| compound | space group | theory | remark | result |
|---|---|---|---|---|
| Au5VO4 | P-1 | r²SCAN+U | - | unit cell volume (80 atoms) 1265 Å³; volume per atom 15.81 Å³ |
| PtCo3Te8 | C2/m | r²SCAN+rVV10 | - | unit cell volume 556.1 Å³; number of formula units Z 2 |
| SnTeSe | C2/m | r²SCAN+rVV10 | - | unit cell volume (12 atoms) 354.6 Å³ |
| Hg3CdSeTe3 | R3m | N12 | - | unit cell volume (hexagonal axes, 24 atoms) 808.9 Å³ |
| SnSi9 | Imm2 | DFT (r2SCAN) | - | unit cell volume 427.6 Å³; number of formula units Z 2; volume per atom 21.38 Å³ |
| KRb4Cs3F8 | R-3m | DFT (r2SCAN) | - | unit cell volume (hexagonal axes) 1142 Å³; number of formula units Z 3 |
| AlB3N2As2 | P3m1 | SevenNet-0 (machine-learned potential) | - | unit cell volume (8 atoms) 88.88 Å³ |
| CrZrSb | Pnma | HISS | - | unit cell volume (Z = 4) 243.1 Å³ |
| Al2YSi2 | P-3m1 | SCAN | - | unit cell volume (5 atoms) 99.39 Å³ |
| ZnHgTe2 | P3m1 | DFT (PBEsol) | - | unit cell volume 124.8 Å³; number of formula units Z 1 |
| AlGaPd2Sr | I-4m2 | DFT (LDA) | - | unit cell volume (Z = 2) 190.9 Å³; volume per atom 19.09 Å³ |
| Zr2Cu | C2/m | EAM (force field) | - | unit cell volume (12 atoms) 237.2 Å³; volume per atom 19.77 Å³ |
| Al3GaInSb5 | Imm2 | DFT (PBEsol) | - | unit cell volume 603.8 Å³; number of atoms in the cell 20; volume per atom 30.19 Å³ |
| ZnCu4AuGd | Pnma | PBE+U | - | unit cell volume 438.8 Å³; number of formula units Z 4 |
| CrO2H | Cmc21 | r²SCAN+rVV10 | - | unit cell volume 139.2 Å³; number of formula units Z 4; volume per atom 8.700 Å³ |
| diamond-cubic Ge | Fd-3m | DFT (LDA) | - | unit cell volume 178.6 Å³; number of atoms in the cell 8; volume per atom 22.33 Å³ |
| CoUSr2O6 | Fm-3m | DFT (PBEsol) | doubtful | unit cell volume (Z = 4) 537.4 Å³ |
| Ta2WGe3 | Cmcm | PET-OMat-S (machine-learned potential) | - | unit cell volume (24 atoms) 420.2 Å³ |
| GaZnAu2Y4 | R-3m | DFT (PBEsol) | - | unit cell volume (hexagonal axes, Z = 3) 536.7 Å³ |
| CoIr2Ta | Ama2 | DFT (PBEsol) | - | unit cell volume 220.5 Å³; number of formula units Z 4 |
| W2CuNi | Pmm2 | DFT (PBEsol) | - | unit cell volume (Z = 1) 52.96 Å³ |
| Mo2Ti | Fd-3m | DFT (PBEsol) | - | unit cell volume (Z = 8) 394.3 Å³ |
| VTi5ZrN7 | R3m | DFT (PBEsol) | - | unit cell volume (hexagonal axes) 399.6 Å³; number of formula units Z 3; volume per atom 9.515 Å³ |
| Ba3AlP3 | P21/c | r²SCAN+rVV10 | - | unit cell volume 849.5 Å³; number of formula units Z 4 |
| CsI3 | Pnma | r²SCAN+rVV10 | - | unit cell volume 743.2 Å³; number of atoms in the cell 16 |
| AlScPAs | P3m1 | MACE-MPA-0 (machine-learned potential) | - | unit cell volume 199.3 Å³; number of atoms in the cell 8 |
| RhSbSe | Pmn21 | DFT (r2SCAN) | - | unit cell volume 124.7 Å³; number of atoms in the cell 6 |
| Ga2S2Te | Cc | r²SCAN+SOC | - | unit cell volume 521.9 Å³; number of atoms in the cell 20 |
| Bi2Au3K2Fr | R-3m | PET-MAD-S 1.6 (machine-learned potential) | - | unit cell volume (hexagonal axes) 822.5 Å³; number of formula units Z 3; volume per atom 34.27 Å³ |
| CaCs2H2F2 | I4/mmm | PBE0+SOC | - | unit cell volume 321.2 Å³; number of formula units Z 2 |
| Pb21V7O55P7Te | R3 | r²SCAN+rVV10 | - | unit cell volume (hexagonal axes) 4008 Å³; number of formula units Z 3 |
| In3Ir | Pnma | DFT (r2SCAN) | - | unit cell volume 334.4 Å³; number of formula units Z 4 |